Calculated properties

DFT (r2SCAN) run on monoclinic Tc2Rb5O6 (space group C2/c, no. 15) finished: E above hull = 0.0 meV atom⁻¹, cohesive energy per atom = 4.17 eV atom⁻¹, density = 4.33 g cm⁻³
r²SCAN+rVV10 run on monoclinic C6H4Cl2O2 (space group P21/c, no. 14) finished: E above hull = 238 meV atom⁻¹, cohesive energy per atom = 4.91 eV atom⁻¹, density = 1.83 g cm⁻³
r²SCAN+rVV10 run on monoclinic AgRa2Br6 (space group P21/c, no. 14) finished: E above hull = 13 meV atom⁻¹, cohesive energy per atom = 3.48 eV atom⁻¹, density = 5.64 g cm⁻³, SOC-corrected formation energy = -1.759 eV atom⁻¹
r²SCAN+U+rVV10 run on Fr2MnCl6 (space group Fm-3m) finished: E above hull = 0.0 meV atom⁻¹, density = 4.37 g cm⁻³, SOC-corrected formation energy = -1.669 eV atom⁻¹
DFT (r2SCAN) run on tetragonal Bi2YbO4Br (space group P4/mmm, no. 123) finished: E above hull = 0.0 meV atom⁻¹, cohesive energy per atom = 4.45 eV atom⁻¹, density = 8.89 g cm⁻³, SOC-corrected formation energy = -1.942 eV atom⁻¹
DFT (r2SCAN) run on orthorhombic calcium sulfosilicate (space group Pnma, no. 62) finished: E above hull = 2 meV atom⁻¹, cohesive energy per atom = 5.88 eV atom⁻¹, density = 2.99 g cm⁻³; vs measured: density 2.95 g/cm³ (silicocarnotite type, single crystal, measured density)
r²SCAN+U run on triclinic Cu3Mn2F12·12H2O (space group P-1, no. 2) finished: E above hull = 0.0 meV atom⁻¹, density = 2.73 g cm⁻³
r²SCAN+rVV10 run on rhombohedral UBa3NaS6 (space group R-3c, no. 167) finished: E above hull = 0.0 meV atom⁻¹, cohesive energy per atom = 5.09 eV atom⁻¹, density = 4.69 g cm⁻³, SOC-corrected formation energy = -2.162 eV atom⁻¹
r²SCAN+rVV10 run on triclinic TiRb2Se2S (space group P-1, no. 2) finished: E above hull = 22 meV atom⁻¹, cohesive energy per atom = 4.01 eV atom⁻¹, density = 3.41 g cm⁻³
r²SCAN+U run on monoclinic CrMn4O8 (space group C2/m, no. 12) finished: E above hull = 78 meV atom⁻¹, density = 4.46 g cm⁻³
r²SCAN+U+rVV10 run on monoclinic SnMnTlCl5 (space group C2/c, no. 15) finished: E above hull = 92 meV atom⁻¹, density = 3.82 g cm⁻³, SOC-corrected formation energy = -1.234 eV atom⁻¹
DFT (r2SCAN) run on orthorhombic CuRbH2 (space group Fddd, no. 70) finished: E above hull = 0.0 meV atom⁻¹, cohesive energy per atom = 2.52 eV atom⁻¹, density = 3.59 g cm⁻³
r²SCAN+rVV10 run on monoclinic C7H8KNO3 (space group P21/c, no. 14) finished: E above hull = 109 meV atom⁻¹, cohesive energy per atom = 4.88 eV atom⁻¹, density = 1.63 g cm⁻³
r²SCAN+rVV10 run on C8H8HgN4S2 (space group Fdd2) finished: E above hull = 250 meV atom⁻¹, cohesive energy per atom = 4.59 eV atom⁻¹, density = 2.57 g cm⁻³, SOC-corrected formation energy = 0.042 eV atom⁻¹
r²SCAN+rVV10 run on monoclinic Pu2CdTl3S6 (space group C2/m, no. 12) finished: E above hull = 22 meV atom⁻¹, cohesive energy per atom = 4.06 eV atom⁻¹, density = 7.57 g cm⁻³, SOC-corrected formation energy = -1.166 eV atom⁻¹
r²SCAN+U run on Na2NiMn2O6 (space group C2/m) finished: E above hull = 0.0 meV atom⁻¹, density = 4.36 g cm⁻³
DFT (r2SCAN) run on orthorhombic BiAg2SbS4 (space group Imma, no. 74) finished: E above hull = 46 meV atom⁻¹, cohesive energy per atom = 3.05 eV atom⁻¹, density = 6.41 g cm⁻³, SOC-corrected formation energy = -0.205 eV atom⁻¹
r²SCAN+rVV10 run on monoclinic MgCeNa2Se4 (space group P2/m, no. 10) finished: E above hull = 16 meV atom⁻¹, cohesive energy per atom = 4.00 eV atom⁻¹, density = 4.47 g cm⁻³
DFT (r2SCAN) run on orthorhombic CdCs2H4 (space group Pnma, no. 62) finished: E above hull = 0.0 meV atom⁻¹, cohesive energy per atom = 1.94 eV atom⁻¹, density = 3.86 g cm⁻³
DFT (r2SCAN) run on monoclinic GaTbRb2Si4O12 (space group C2/c, no. 15) (remark: 4f levels left out) finished: E above hull = 0.0 meV atom⁻¹, density = 3.83 g cm⁻³
r²SCAN+rVV10 run on rhombohedral silver hexafluorophosphate (space group R-3m, no. 166) finished: E above hull = 0.0 meV atom⁻¹, cohesive energy per atom = 3.99 eV atom⁻¹, density = 4.59 g cm⁻³
r²SCAN+rVV10 run on C32H28Cl4CuN6O2 (space group P-1) finished: E above hull = 300 meV atom⁻¹, cohesive energy per atom = 4.95 eV atom⁻¹, density = 1.59 g cm⁻³
r²SCAN+U run on monoclinic V2Tm5O12 (space group C2/m, no. 12) (remark: 4f levels left out) finished: E above hull = 7 meV atom⁻¹, density = 8.24 g cm⁻³, total mag. moment w/o 4f contribution = 0.00 μB per formula unit
DFT (r2SCAN) run on trigonal Sn2Ti2K2O7 (space group P-3m1, no. 164) finished: E above hull = 0.0 meV atom⁻¹, cohesive energy per atom = 5.35 eV atom⁻¹, density = 3.67 g cm⁻³, SOC-corrected formation energy = -2.462 eV atom⁻¹